Simulation summary

r²SCAN gives rhombohedral CaNiIr$_2$Al$_4$ (space group No. 166) a volume of 16.6 Å³ per atom. r²SCAN gives tetragonal CdPb$_4$SSe$_4$ (space group No. 119) a volume of 36.7 Å³ per atom. PBEsol gives rhombohedral Hf$_3$Zr$_3$PtPd (space group No. 146) (1/1 SL) a volume of 19.4 Å³ per atom. LDA gives orthorhombic PbSnSe$_2$ (space group No. 38) a volume of 25.8 Å³ per atom. r²SCAN predicts that rhombohedral Cu$_2$CdSn$_3$S$_8$ (space group No. 166) has a volume of 21.9 Å³ per atom. r²SCAN gives trigonal In$_2$Al$_4$P$_3$As$_3$ (space group No. 156) a volume of 23.4 Å³ per atom. r2SCAN+rVV10 predicts that MgSn2Sb2 (space group Cmc21) has a volume of 28.5 Å³ per atom. r2SCAN+rVV10 predicts that rhombohedral Sc$_2$SnTe$_4$ (space group No. 166) has a volume of 30.7 Å³ per atom.